DFT results

formula	symmetry	system	functional	minimum optical phonon frequency ω$_{min}$ at the Γ point (imaginary modes negative) [cm-1]
L12 HfIr$_3$	-	shear strain of +0.75% between the [001] and [110] directions	DFT-r2SCAN	130.3
aluminum phosphate (AlPO$_4$)	No. 4	(001) in-plane biaxial strain of -2.4%	DFT-r2SCAN	49.28